Computed values

| Crystal | Symmetry | Method | Remark | Result |
|---|---|---|---|---|
| 2H-VTe2 | P63/mmc | LDA | doubtful | volume of the unit cell 138.3 Å³; number of atoms in the cell 6 |
| In2NP | R3m | PBEsol | - | unit-cell volume (hexagonal axes, Z = 3) 241.8 Å³ |
| CoSc2O4 | Fd-3m | r²SCAN+U+rVV10 | - | conventional cell volume 664.2 Å³; number of atoms in the cell 56 |
| NbSbHS2 | P-6m2 | vdW-DF-cx | - | conventional cell volume 92.30 Å³; number of atoms in the cell 5; volume per atom 18.46 Å³ |
| TaNbMoSi6 | P2 | BEEF-vdW | - | cell volume V 128.3 Å³; number of formula units Z 1 |
| Nb2CO7 | Amm2 | r²SCAN | - | volume of the unit cell 277.0 Å³; number of formula units Z 2 |
| YbGa2 | P6/mmm | r²SCAN | - | cell volume V 61.26 Å³; number of formula units Z 1 |
| Sn2BiTaO6 | Fm-3m | r²SCAN | - | unit cell volume (Z = 4) 614.9 Å³ |
| Ba2Se3 | P-1 | PBEsol | - | volume of the unit cell 163.4 Å³; number of formula units Z 1 |
| CsKAgLaCl6 | F-43m | r²SCAN | - | unit-cell volume (Z = 4) 1301 Å³ |
| B2 NiMn | Pm-3m | rSCAN | - | unit-cell volume 24.78 Å³; number of formula units Z 1 |
| ZnPo | F-43m | optB88-vdW | - | unit cell volume 266.5 Å³; number of formula units Z 4 |
| TaCo | P4/nmm | SCAN+rVV10 | - | unit cell volume 55.07 Å³; number of atoms in the cell 4 |
| alpha-Ti | - | LDA | - | volume of the conventional unit cell 32.43 Å³; number of atoms in the cell 2 |
| ZnSnF4 | C2/c | PBEsol | - | cell volume 317.8 Å³; number of formula units Z 4; volume per atom 13.24 Å³ |
| BaCoCl4 | I41/amd | r²SCAN+U+rVV10 | - | unit-cell volume 754.6 Å³; number of formula units Z 4 |
| ordered In0.5Ga0.5P0.75As0.25 | R3m | PBEsol | - | unit-cell volume (hexagonal axes) 560.6 Å³; number of atoms in the cell 24; volume per atom 23.36 Å³ |
| CaZn | Pm-3m | PET-OMat-S (machine-learned potential) | - | unit cell volume 50.13 Å³; number of atoms in the cell 2 |
| YFe2SiP | I4mm | r²SCAN | - | unit-cell volume (10 atoms) 141.3 Å³ |
| SrTiNiAs2 | I-4m2 | r²SCAN+rVV10 | - | unit cell volume (10 atoms) 200.1 Å³ |
| Y2V2Ge2C | I4/mmm | r²SCAN | - | unit-cell volume (Z = 2) 246.1 Å³ |
| TiTc | Pm-3m | r²SCAN | - | unit cell volume 29.52 Å³; number of formula units Z 1 |
| Li3MgV8O16 | Cm | PBE+U | - | unit cell volume (56 atoms) 612.1 Å³; volume per atom 10.93 Å³ |
| TlBe31AsTe31 | P1 | r²SCAN | - | unit-cell volume (64 atoms) 1467 Å³; volume per atom 22.92 Å³ |
| ordered Ga0.5Al0.5BN2 | R3m | PET-MAD-S 1.6 (machine-learned potential) | - | unit cell volume (hexagonal axes, 24 atoms) 200.7 Å³; volume per atom 8.363 Å³ |
| Co2Ni2Ag | R-3m | EAM (force field) | - | volume of the unit cell (hexagonal axes) 186.1 Å³; number of atoms in the cell 15; volume per atom 12.40 Å³ |
| CsGeBiCl6 | P312 | PBEsol | - | volume of the conventional unit cell 320.1 Å³; number of formula units Z 1 |
| RhSn | P213 | PBE | - | cell volume V 140.9 Å³; number of formula units Z 4; volume per atom 17.61 Å³ |
| Sc2Au | Pnma | PBEsol | - | unit-cell volume (Z = 4) 247.9 Å³; volume per atom 20.66 Å³ |
| BaPbHf2O6 | Amm2 | AM05 | - | volume of the unit cell 285.2 Å³; number of formula units Z 2 |
| Ca3ZnV2O8 | R-3m | r²SCAN | - | unit cell volume (hexagonal axes, 42 atoms) 525.1 Å³ |
| ordered LiIn0.5Ga0.5Se2 | I-42m | rMS-RPBEl | - | cell volume 408.8 Å³; number of atoms in the cell 16 |